{"compound": "cubic Gd3ScO", "space_group": "#221", "method": "DFT (PBEsol)", "remark": "not the ground state", "volume of the unit cell [Å³]": 112.5, "number of formula units Z": 1}
{"compound": "orthorhombic BaPtBiSb", "space_group": "#63", "method": "r2SCAN+rVV10", "cell volume V (16 atoms) [Å³]": 466.2, "volume per atom [Å³]": 29.14}
{"compound": "tetragonal MgNbGa2", "space_group": "#123", "method": "DFT (r2SCAN)", "volume of the unit cell (4 atoms) [Å³]": 65.87}
{"compound": "tetragonal LiCd2InTe4", "space_group": "#121", "method": "r2SCAN+rVV10", "volume of the conventional unit cell (Z = 2) [Å³]": 537.4}
{"compound": "monoclinic Ag2ZnSiS2Te2", "space_group": "#5", "method": "MACE-MPA-0 (machine-learned potential)", "cell volume (Z = 2) [Å³]": 413.8}
{"compound": "tetragonal Mg2ZnSeTe2", "space_group": "#119", "method": "PET-MAD-S 1.6 (machine-learned potential)", "unit-cell volume (Z = 2) [Å³]": 353.2}
{"compound": "orthorhombic Sr2Fe3As4", "space_group": "#68", "method": "DFT (r2SCAN)", "conventional cell volume [Å³]": 766.1, "number of atoms in the cell": 36}
{"compound": "monoclinic Sn4MgZnO6", "space_group": "#6", "method": "hybrid DFT (HSE06)", "unit cell volume [Å³]": 235.5, "number of formula units Z": 1, "volume per atom [Å³]": 19.62}
{"compound": "ZrPd", "space_group": "Cmcm", "method": "OFR2", "volume of the conventional unit cell [Å³]": 149.8, "number of formula units Z": 4}
{"compound": "In", "space_group": "I4/mmm", "method": "PET-OMAD-S (machine-learned potential)", "remark": "doubtful", "unit-cell volume (2 atoms) [Å³]": 51.19, "volume per atom [Å³]": 25.59}
{"compound": "orthorhombic Ag2S", "space_group": "#63", "method": "SevenNet-0 (machine-learned potential)", "unit cell volume (Z = 4) [Å³]": 265.6}
{"compound": "trigonal CuReO4", "space_group": "#152", "method": "r2SCAN+U", "volume of the unit cell [Å³]": 304.4, "number of atoms in the cell": 18}
{"compound": "tetragonal Li3SmTl4", "space_group": "#123", "method": "DFT (r2SCAN)", "volume of the conventional unit cell (8 atoms) [Å³]": 183.1}
{"compound": "trigonal Y3SbBi2", "space_group": "#164", "method": "DFT (r2SCAN)", "unit cell volume [Å³]": 186.1, "number of atoms in the cell": 6}
{"compound": "hexagonal ScTaN2", "space_group": "#194", "method": "DFT (PBEsol)", "volume of the conventional unit cell (Z = 2) [Å³]": 84.33}
{"compound": "La2YFe2RuSi6", "space_group": "C2/m", "method": "DFT (PBEsol)", "volume of the unit cell (Z = 2) [Å³]": 420.9, "volume per atom [Å³]": 17.54}
{"compound": "CaIrO3-type MgGeO3", "method": "DFT (r2SCAN)", "unit cell volume [Å³]": 182.0, "number of atoms in the cell": 20}
{"compound": "tetragonal Re2Al", "space_group": "#139", "method": "r2SCANh", "unit cell volume (6 atoms) [Å³]": 84.66}
{"compound": "ZnTiN2", "space_group": "R-3m", "method": "DFT (r2SCAN)", "unit-cell volume (hexagonal axes) [Å³]": 117.6, "number of atoms in the cell": 12}
{"compound": "monoclinic V2Re2Mo3", "space_group": "#12", "method": "DFT (PBEsol)", "conventional cell volume [Å³]": 202.1, "number of atoms in the cell": 14}
{"compound": "monoclinic Ba2P2O7", "space_group": "#12", "method": "MACE-MPA-0+D3(BJ) (machine-learned potential)", "unit cell volume [Å³]": 371.3, "number of atoms in the cell": 22}
{"compound": "BaLa5Ir3", "space_group": "Pnma", "method": "DFT (r2SCAN)", "volume of the conventional unit cell [Å³]": 1261, "number of atoms in the cell": 36, "volume per atom [Å³]": 35.02}
{"compound": "NaInS2", "space_group": "P3m1", "method": "hybrid DFT (HSE06)", "unit-cell volume (4 atoms) [Å³]": 92.70}
{"compound": "NaSr2O6Br", "space_group": "Fm-3m", "method": "DFT (PBEsol)", "volume of the unit cell (40 atoms) [Å³]": 496.2}
{"compound": "monoclinic Ba2NbO2F5", "space_group": "#9", "method": "DFT (r2SCAN)", "cell volume V [Å³]": 639.6, "number of formula units Z": 4}
{"compound": "tetragonal WNi2Al3", "space_group": "#123", "method": "DFT (PBEsol)", "unit cell volume [Å³]": 76.96, "number of formula units Z": 1}
{"compound": "SrSb2S4", "space_group": "P21/c", "method": "r2SCAN+rVV10", "unit cell volume [Å³]": 1409, "number of formula units Z": 8}
{"compound": "AgCo", "space_group": "P-6m2", "method": "DFT (PBEsol)", "volume of the conventional unit cell (2 atoms) [Å³]": 27.48, "volume per atom [Å³]": 13.74}
{"compound": "monoclinic KCrWF7", "space_group": "#8", "method": "r2SCAN+U", "cell volume [Å³]": 275.0, "number of formula units Z": 2}
{"compound": "monoclinic InGa2AlSb4", "space_group": "#6", "method": "PET-OMAD-S (machine-learned potential)", "unit cell volume (8 atoms) [Å³]": 240.7}
{"compound": "Mg15Zn16Al2Si31P64", "space_group": "C2", "method": "LAK", "unit cell volume (Z = 2) [Å³]": 5187}
{"compound": "orthorhombic Rb2CuAuI4Br2", "space_group": "#69", "method": "PET-OMat-S (machine-learned potential)", "cell volume V [Å³]": 1572, "number of formula units Z": 4}